Calculated properties

- tetragonal InMg₃Sr₄ (space group P4/mmm, no. 123): r2SCAN unit cell volume 287.8 Å³, number of formula units Z 1, volume per atom 35.97 Å³
- rhombohedral SbNi₂GaO₆ (space group R3, no. 146): PBEsol volume of the unit cell (hexagonal axes, 30 atoms) 306.1 Å³
- hexagonal In₃Sc₅ (space group P6₃/mcm, no. 193): MACE-MPA-0 (machine-learned potential) volume of the conventional unit cell (Z = 2) 383.3 Å³, volume per atom 23.96 Å³
- triclinic Sn₁₄Ti₄RhBiO₄₀ (space group P1̄, no. 2): r2SCANh unit-cell volume (Z = 1) 698.4 Å³
- tetragonal NbTaBa₂O₆ (space group P4/mmm, no. 123): N12 cell volume (10 atoms) 134.3 Å³
- tetragonal Pt₂ThGe₂ (space group P4/nmm, no. 129): r2SCAN+rVV10 cell volume (10 atoms) 188.5 Å³
- Y8As4S3 (space group C2/m): r2SCAN unit cell volume 728.4 Å³, number of atoms in the cell 30
- tetragonal SnTiZrSiO₈ (space group I4̄m2, no. 119): SevenNet-0 (machine-learned potential) volume of the unit cell (24 atoms) 285.5 Å³
- stannite SnCoAg₂S₄: PBEsol volume of the unit cell (16 atoms) 344.0 Å³, volume per atom 21.50 Å³
- trigonal SnZrTe₄ (space group P3m1, no. 156): rVV10 unit cell volume (6 atoms) 198.2 Å³, volume per atom 33.03 Å³
- MgSiO3 (space group Pbcn): r2SCAN conventional cell volume 430.0 Å³, number of formula units Z 8
- orthorhombic Ta₃Mg₂Ba₃Sb₁₀ (space group Amm2, no. 38): PET-MAD-S 1.6 (machine-learned potential) cell volume 969.4 Å³, number of formula units Z 2
- NaCl-type ScP: r2SCAN cell volume V (Z = 4) 150.9 Å³
- monoclinic Ni₄CoFe₅ (space group P2/m, no. 10): MEAM (force field) volume of the unit cell (10 atoms) 115.0 Å³
- C10H8ClN3O4 (space group P-1): r2SCAN+rVV10 cell volume 530.9 Å³, number of formula units Z 2
- tetragonal Ca₂As (space group I4/mmm, no. 139): PBE unit-cell volume 331.2 Å³, number of formula units Z 4
- tetragonal AgCs₂I₇ (space group I4/mmm, no. 139): PBEsol unit cell volume 882.4 Å³, number of formula units Z 2, volume per atom 44.12 Å³
- tetragonal Al₃Os₂WGe₂ (space group P4/mmm, no. 123): r2SCAN unit-cell volume 113.2 Å³, number of formula units Z 1, volume per atom 14.15 Å³
- wurtzite MgO (space group P6₃mc, no. 186): r2SCAN volume of the unit cell (4 atoms) 47.13 Å³, volume per atom 11.78 Å³
- NiAu (space group C2/m): EAM (force field) cell volume 112.1 Å³, number of formula units Z 4
- ThSnS (space group P4/nmm): r2SCAN unit-cell volume (6 atoms) 149.6 Å³
- monoclinic SnGeO₂ (space group Pc, no. 7): BEEF-vdW unit cell volume 164.7 Å³, number of formula units Z 2
- In4Al2N3Sb3 (space group P3m1): HISS cell volume 263.1 Å³, number of atoms in the cell 12, volume per atom 21.92 Å³
- orthorhombic Hf₄Sr₃BaO₁₂ (space group Amm2, no. 38): r2SCAN cell volume 552.4 Å³, number of formula units Z 2